Calculated properties

Crystal & Symmetry & Theory & Result \\
\hline
Zr-Cu-Zn compound ZrCu2Zn9 & #141 & DFT-r2SCAN & electric field gradient V_zz at Zr -1.19 ×10²¹ V/m²; (V_xx − V_yy)/V_zz at the Zr site 0.00; absolute value of the nuclear quadrupole coupling constant of zirconium 5.06 MHz; highest NQR transition frequency for Zr 1.52 MHz; electric field gradient V_zz at Cu 1.38 ×10²¹ V/m²; (V_xx − V_yy)/V_zz at the Cu site 0.45 \\
Rb2MgBr4 & P21/m & r²SCAN+rVV10 & theoretical smallest valence-to-conduction band separation at the same k-point 4.73 eV \\